Within DFT-r2SCAN, FeNb2B2 (Cmmm, orthorhombic) is found to have an electric field gradient (EFG) V_zz at niobium nuclei of -2.40 ×10²¹ V/m², an electric field gradient asymmetry η at the niobium nucleus of 0.17, a Nb quadrupolar coupling constant C_Q (absolute value) of 18.6 MHz, a highest pure quadrupole resonance frequency of niobium of 3.09 MHz, an electric field gradient (EFG) V_zz at iron nuclei of 0.11 ×10²¹ V/m² and an electric field gradient asymmetry η at the iron nucleus of 0.48.
CsAuS2O8 (P2_1/c, monoclinic) was studied in DFT-r2SCAN, where its electric field gradient (EFG) V_zz at cesium nuclei equals 5.08 ×10²¹ V/m², its electric field gradient asymmetry η at the cesium nucleus equals 0.84, its Cs quadrupolar coupling constant C_Q (absolute value) equals 0.422 MHz and its highest pure quadrupole resonance frequency of cesium equals 0.083 MHz.
Within r²SCAN+rVV10, AlGaLi2Te4 (I-4, tetragonal) is found to have an electric field gradient (EFG) V_zz at gallium nuclei of 0.29 ×10²¹ V/m², an electric field gradient asymmetry η at the gallium nucleus of 0.00, a Ga quadrupolar coupling constant C_Q (absolute value) of 1.20 MHz, a highest pure quadrupole resonance frequency of gallium of 0.599 MHz, an electric field gradient (EFG) V_zz at aluminum nuclei of 0.20 ×10²¹ V/m² and an electric field gradient asymmetry η at the aluminum nucleus of 0.00.
Within DFT-r2SCAN, ZnNi2Mg2 (P4/mbm, tetragonal) is found to have an electric field gradient (EFG) V_zz at magnesium nuclei of 1.56 ×10²¹ V/m², an electric field gradient asymmetry η at the magnesium nucleus of 0.45, a Mg quadrupolar coupling constant C_Q (absolute value) of 7.50 MHz, a highest pure quadrupole resonance frequency of magnesium of 2.17 MHz, an electric field gradient (EFG) V_zz at nickel nuclei of 1.58 ×10²¹ V/m² and an electric field gradient asymmetry η at the nickel nucleus of 0.29.
AgHfB (Cmcm, orthorhombic) was studied in DFT-r2SCAN, where its electric field gradient (EFG) V_zz at boron nuclei equals 0.41 ×10²¹ V/m², its electric field gradient asymmetry η at the boron nucleus equals 0.22, its B quadrupolar coupling constant C_Q (absolute value) equals 0.402 MHz and its highest pure quadrupole resonance frequency of boron equals 0.203 MHz.
Al7Ba2Si (P-4m2, tetragonal) was studied in DFT-r2SCAN, where its electric field gradient (EFG) V_zz at barium nuclei equals 2.26 ×10²¹ V/m², its electric field gradient asymmetry η at the barium nucleus equals 0.72, its Ba quadrupolar coupling constant C_Q (absolute value) equals 12.9 MHz, its highest pure quadrupole resonance frequency of barium equals 6.97 MHz, its electric field gradient (EFG) V_zz at silicon nuclei equals -4.14 ×10²¹ V/m² and its electric field gradient asymmetry η at the silicon nucleus equals 0.00.
Within DFT-r2SCAN, ordered Hf3In0.25Al0.75 (P4/mmm, tetragonal) is found to have an electric field gradient (EFG) V_zz at indium nuclei of 1.71 ×10²¹ V/m², an electric field gradient asymmetry η at the indium nucleus of 0.00, an In quadrupolar coupling constant C_Q (absolute value) of 31.9 MHz and a highest pure quadrupole resonance frequency of indium of 5.32 MHz.
ordered OsAs1.5P0.5 (Pm, monoclinic) was studied in DFT-r2SCAN, where its electric field gradient (EFG) V_zz at phosphorus nuclei equals -7.16 ×10²¹ V/m² and its electric field gradient asymmetry η at the phosphorus nucleus equals 0.04.
Within DFT-r2SCAN, FeWB (P-62m, hexagonal) is found to have an electric field gradient (EFG) V_zz at tungsten nuclei of 10.9 ×10²¹ V/m², an electric field gradient asymmetry η at the tungsten nucleus of 0.07, an electric field gradient (EFG) V_zz at iron nuclei of 2.26 ×10²¹ V/m² and an electric field gradient asymmetry η at the iron nucleus of 0.58.
Zn10AgCa (Pmmm, orthorhombic) was studied in DFT-r2SCAN, where its electric field gradient (EFG) V_zz at calcium nuclei equals 0.88 ×10²¹ V/m², its electric field gradient asymmetry η at the calcium nucleus equals 0.33, its Ca quadrupolar coupling constant C_Q (absolute value) equals 0.868 MHz, its highest pure quadrupole resonance frequency of calcium equals 0.184 MHz, its electric field gradient (EFG) V_zz at silver nuclei equals 3.29 ×10²¹ V/m² and its electric field gradient asymmetry η at the silver nucleus equals 0.09.
ordered Ba0.25Sr0.75I2 (R-3m, rhombohedral) was studied in r²SCAN+rVV10, where its electric field gradient (EFG) V_zz at barium nuclei equals 3.80 ×10²¹ V/m², its electric field gradient asymmetry η at the barium nucleus equals 0.00, its Ba quadrupolar coupling constant C_Q (absolute value) equals 21.7 MHz, its highest pure quadrupole resonance frequency of barium equals 10.8 MHz, its electric field gradient (EFG) V_zz at strontium nuclei equals 1.77 ×10²¹ V/m² and its electric field gradient asymmetry η at the strontium nucleus equals 0.33.
Al2La6GeS14 (P3, trigonal) was studied in DFT-r2SCAN, where its electric field gradient (EFG) V_zz at germanium nuclei equals -1.78 ×10²¹ V/m², its electric field gradient asymmetry η at the germanium nucleus equals 0.00, its Ge quadrupolar coupling constant C_Q (absolute value) equals 8.43 MHz and its highest pure quadrupole resonance frequency of germanium equals 1.41 MHz.
Mg4Li3NaF12 (Im-3, cubic) was studied in DFT-r2SCAN, where its electric field gradient (EFG) V_zz at sodium nuclei equals 0.00 ×10²¹ V/m², its electric field gradient (EFG) V_zz at lithium nuclei equals 0.32 ×10²¹ V/m², its electric field gradient asymmetry η at the lithium nucleus equals 0.10, its Li quadrupolar coupling constant C_Q (absolute value) equals 0.305 MHz, its highest pure quadrupole resonance frequency of lithium equals 0.153 MHz and its electric field gradient (EFG) V_zz at magnesium nuclei equals 0.083 ×10²¹ V/m².
Within DFT-r2SCAN, Hf2Ta3Ir (P63/mmc) is found to have an electric field gradient (EFG) V_zz at hafnium nuclei of -12.6 ×10²¹ V/m², an electric field gradient asymmetry η at the hafnium nucleus of 0.00, a Hf quadrupolar coupling constant C_Q (absolute value) of 1026 MHz, a highest pure quadrupole resonance frequency of hafnium of 220 MHz and an electric field gradient (EFG) V_zz at tantalum nuclei of 8.66 ×10²¹ V/m².
Within DFT-r2SCAN, Y2Ag3ZnAl4 (P-4m2) is found to have an electric field gradient (EFG) V_zz at yttrium nuclei of 3.86 ×10²¹ V/m², an electric field gradient asymmetry η at the yttrium nucleus of 0.17, an electric field gradient (EFG) V_zz at zinc nuclei of -2.43 ×10²¹ V/m², an electric field gradient asymmetry η at the zinc nucleus of 0.00, a Zn quadrupolar coupling constant C_Q (absolute value) of 7.18 MHz and a highest pure quadrupole resonance frequency of zinc of 2.15 MHz.
Within DFT-r2SCAN, Ga2ZnPt9 (P4/mmm, tetragonal) is found to have an electric field gradient (EFG) V_zz at zinc nuclei of 0.10 ×10²¹ V/m², an electric field gradient asymmetry η at the zinc nucleus of 0.00, a Zn quadrupolar coupling constant C_Q (absolute value) of 0.303 MHz, a highest pure quadrupole resonance frequency of zinc of 0.091 MHz, an electric field gradient (EFG) V_zz at gallium nuclei of -0.08 ×10²¹ V/m² and an electric field gradient asymmetry η at the gallium nucleus of 0.00.
Pd4TiZrHfAs4 (Pm, monoclinic) was studied in DFT-r2SCAN, where its electric field gradient (EFG) V_zz at hafnium nuclei equals -9.07 ×10²¹ V/m², its electric field gradient asymmetry η at the hafnium nucleus equals 0.09, its Hf quadrupolar coupling constant C_Q (absolute value) equals 739 MHz, its highest pure quadrupole resonance frequency of hafnium equals 158 MHz, its electric field gradient (EFG) V_zz at zirconium nuclei equals 4.32 ×10²¹ V/m² and its electric field gradient asymmetry η at the zirconium nucleus equals 0.79.
CdAu3Rb4 (Pmm2, orthorhombic) was studied in DFT-r2SCAN, where its electric field gradient (EFG) V_zz at cadmium nuclei equals 8.83 ×10²¹ V/m² and its electric field gradient asymmetry η at the cadmium nucleus equals 0.87.
Y5P4Se (Immm) was studied in DFT-r2SCAN, where its electric field gradient (EFG) V_zz at selenium nuclei equals -2.85 ×10²¹ V/m² and its electric field gradient asymmetry η at the selenium nucleus equals 0.11.
Within DFT-r2SCAN, NbSrSbO6 (P-31c, trigonal) is found to have an electric field gradient (EFG) V_zz at strontium nuclei of -1.57 ×10²¹ V/m², an electric field gradient asymmetry η at the strontium nucleus of 0.00, a Sr quadrupolar coupling constant C_Q (absolute value) of 11.5 MHz, a highest pure quadrupole resonance frequency of strontium of 1.92 MHz, an electric field gradient (EFG) V_zz at niobium nuclei of 4.11 ×10²¹ V/m² and an electric field gradient asymmetry η at the niobium nucleus of 0.00.
RhMgGe (P4/nmm, tetragonal) was studied in DFT-r2SCAN, where its electric field gradient (EFG) V_zz at germanium nuclei equals -5.83 ×10²¹ V/m², its electric field gradient asymmetry η at the germanium nucleus equals 0.00, its Ge quadrupolar coupling constant C_Q (absolute value) equals 27.6 MHz and its highest pure quadrupole resonance frequency of germanium equals 4.60 MHz.
SnAg2Te2 (C2/c, monoclinic) was studied in r²SCAN+rVV10, where its electric field gradient (EFG) V_zz at silver nuclei equals 11.8 ×10²¹ V/m², its electric field gradient asymmetry η at the silver nucleus equals 0.51, its electric field gradient (EFG) V_zz at tin nuclei equals -6.90 ×10²¹ V/m² and its electric field gradient asymmetry η at the tin nucleus equals 0.70.
MoAgKBr6 (C2/c, monoclinic) was studied in r²SCAN+U+rVV10, where its electric field gradient (EFG) V_zz at potassium nuclei equals -1.16 ×10²¹ V/m², its electric field gradient asymmetry η at the potassium nucleus equals 0.12, its K quadrupolar coupling constant C_Q (absolute value) equals 1.68 MHz, its highest pure quadrupole resonance frequency of potassium equals 0.844 MHz, its electric field gradient (EFG) V_zz at silver nuclei equals -9.10 ×10²¹ V/m² and its electric field gradient asymmetry η at the silver nucleus equals 0.06.
Within DFT-r2SCAN, Al6Cd4O12Te (I-43m, cubic) is found to have an electric field gradient (EFG) V_zz at cadmium nuclei of -0.68 ×10²¹ V/m², an electric field gradient asymmetry η at the cadmium nucleus of 0.00, an electric field gradient (EFG) V_zz at aluminum nuclei of 0.56 ×10²¹ V/m², an electric field gradient asymmetry η at the aluminum nucleus of 0.00, an Al quadrupolar coupling constant C_Q (absolute value) of 1.98 MHz and a highest pure quadrupole resonance frequency of aluminum of 0.594 MHz.
Within DFT-r2SCAN, LiIn2GaF6 (Fm-3m) is found to have an electric field gradient (EFG) V_zz at lithium nuclei of 0.00 ×10²¹ V/m², an electric field gradient (EFG) V_zz at indium nuclei of 0.00 ×10²¹ V/m², an electric field gradient (EFG) V_zz at gallium nuclei of 0.00 ×10²¹ V/m², an electric field gradient (EFG) V_zz at fluorine nuclei of 8.91 ×10²¹ V/m² and an electric field gradient asymmetry η at the fluorine nucleus of 0.00.
Within r²SCAN+rVV10, PdBa4 (C2/c, monoclinic) is found to have an electric field gradient (EFG) V_zz at palladium nuclei of 0.93 ×10²¹ V/m², an electric field gradient asymmetry η at the palladium nucleus of 0.07, a Pd quadrupolar coupling constant C_Q (absolute value) of 14.9 MHz and a highest pure quadrupole resonance frequency of palladium of 4.46 MHz.
Within r²SCAN+rVV10, EuRb2Br5 (Pnma, orthorhombic) is found to have an electric field gradient (EFG) V_zz at rubidium nuclei of -1.87 ×10²¹ V/m², an electric field gradient asymmetry η at the rubidium nucleus of 0.84, a Rb quadrupolar coupling constant C_Q (absolute value) of 6.04 MHz and a highest pure quadrupole resonance frequency of rubidium of 3.36 MHz.
AlPdTm (Pnma, orthorhombic) was studied in DFT-r2SCAN, where its electric field gradient (EFG) V_zz at palladium nuclei equals 14.2 ×10²¹ V/m², its electric field gradient asymmetry η at the palladium nucleus equals 0.41, its Pd quadrupolar coupling constant C_Q (absolute value) equals 227 MHz, its highest pure quadrupole resonance frequency of palladium equals 65.9 MHz, its electric field gradient (EFG) V_zz at aluminum nuclei equals -1.23 ×10²¹ V/m² and its electric field gradient asymmetry η at the aluminum nucleus equals 0.84.
Within r²SCAN+U+rVV10, MoLiCsBr6 (C2, monoclinic) is found to have an electric field gradient (EFG) V_zz at cesium nuclei of -6.50 ×10²¹ V/m², an electric field gradient asymmetry η at the cesium nucleus of 0.13, a Cs quadrupolar coupling constant C_Q (absolute value) of 0.539 MHz, a highest pure quadrupole resonance frequency of cesium of 0.115 MHz, an electric field gradient (EFG) V_zz at lithium nuclei of 0.026 ×10²¹ V/m² and an electric field gradient asymmetry η at the lithium nucleus of 0.46.
Within r²SCAN+rVV10, C8H8ClN3S (P-1, triclinic) is found to have an electric field gradient (EFG) V_zz at sulfur nuclei of 21.5 ×10²¹ V/m², an electric field gradient asymmetry η at the sulfur nucleus of 0.43, a S quadrupolar coupling constant C_Q (absolute value) of 36.0 MHz, a highest pure quadrupole resonance frequency of sulfur of 18.6 MHz, an electric field gradient (EFG) V_zz at chlorine nuclei of 34.4 ×10²¹ V/m² and an electric field gradient asymmetry η at the chlorine nucleus of 0.12.
CoNi3S4 (P-43m, cubic) was studied in DFT-r2SCAN, where its electric field gradient (EFG) V_zz at nickel nuclei equals -0.43 ×10²¹ V/m², its electric field gradient asymmetry η at the nickel nucleus equals 0.00, its Ni quadrupolar coupling constant C_Q (absolute value) equals 1.68 MHz, its highest pure quadrupole resonance frequency of nickel equals 0.842 MHz, its electric field gradient (EFG) V_zz at cobalt nuclei equals 0.00 ×10²¹ V/m² and its electric field gradient (EFG) V_zz at sulfur nuclei equals 2.00 ×10²¹ V/m².
ZnAlF5·2H2O (Imma, orthorhombic) was studied in DFT-r2SCAN, where its electric field gradient (EFG) V_zz at hydrogen nuclei equals 3.71 ×10²¹ V/m², its electric field gradient asymmetry η at the hydrogen nucleus equals 0.15, its H quadrupolar coupling constant C_Q (absolute value) equals 0.256 MHz and its highest pure quadrupole resonance frequency of hydrogen equals 0.202 MHz.